Task: estimate the HSE06 result for the Te 3d5/2 core level of rhombohedral Bi2Te3 [R-3m].
Answer: binding energy relative to the valence band maximum 568.92 eV